| formula | space group | method | remark | result |
|---|---|---|---|---|
| In8N5P3 | P3m1, #156 | HISS | - | cell volume V (Z = 1) 294.9 Å³ |
| LiNaAlGaS4 | I-4, #82 | DFT (PBEsol) | - | cell volume V 340.5 Å³; number of formula units Z 2 |
| BaTl2S4 | Cccm | PET-OMat-S (machine-learned potential) | - | volume of the conventional unit cell 848.8 Å³; number of formula units Z 4; volume per atom 30.31 Å³ |
| Ag2HgSiS2Te2 | Aem2, #39 | r2SCAN meta-GGA | - | conventional cell volume (32 atoms) 885.7 Å³ |
| Nb4Cr2Zn7 | R-3m, #166 | DFT (PBE) | - | unit-cell volume (hexagonal axes) 576.4 Å³; number of formula units Z 3 |
| CoF4 | C2/c | r²SCAN+U | - | volume of the unit cell (40 atoms) 460.4 Å³ |
| TaW3C4 | P-6m2, #187 | r2SCAN meta-GGA | - | volume of the unit cell 85.28 Å³; number of formula units Z 1 |
| LaCu2SnN | Cmcm, #63 | r2SCAN meta-GGA | - | cell volume V (Z = 4) 351.6 Å³; volume per atom 17.58 Å³ |
| Sn2Mg2SeTe3 | P3m1, #156 | r²SCAN+rVV10 | - | unit cell volume 293.3 Å³; number of atoms in the cell 8 |
| NiIrCo2 | F222, #22 | HISS | doubtful: the cell isn't fully relaxed | conventional cell volume (16 atoms) 204.7 Å³ |
| Mn5Ga2 | I4/mmm, #139 | DFT (PBEsol) | - | volume of the conventional unit cell 161.3 Å³; number of formula units Z 2 |
| HfTi3O8 | Immm, #71 | DFT (PBEsol) | - | unit-cell volume (24 atoms) 260.3 Å³ |
| Ti3MoGa2 | P4/mmm | r2SCAN meta-GGA | - | unit-cell volume (Z = 1) 94.39 Å³; volume per atom 15.73 Å³ |
| Li2AgAuZrS4 | I222 | DFT (PBEsol) | - | unit cell volume 384.9 Å³; number of atoms in the cell 18 |
| NbV5In2 | I4/mmm, #139 | DFT-LDA | - | unit cell volume (16 atoms) 241.7 Å³ |
| NiPtPd4Au2 | I4/mmm | HSE06 hybrid DFT | - | unit cell volume 245.3 Å³; number of formula units Z 2 |